First-principles data

We ran r2SCAN+U on Ti3Ac2O9 (P4/mmm) and found that its D_calc is 6.70 g/cm^3 and its E_compound − E_competing phases is 21 meV/atom.